Simulation summary

According to r²SCAN, Co₂Ni₇ in No. 162 has a total spin moment per formula unit of 8.79 μB.
According to r²SCAN, CuGe₄P₃ in No. 25 has a net moment of 0.00 μB/formula unit.